formula  symmetry  theory  result
V2CoNi9  P4/mmm  r²SCAN  conventional cell volume (Z = 1) 129.7 Å³; volume per atom 10.81 Å³
LaRhNiP2  I-4m2  DFT-LDA  volume of the unit cell 154.6 Å³; number of atoms in the cell 10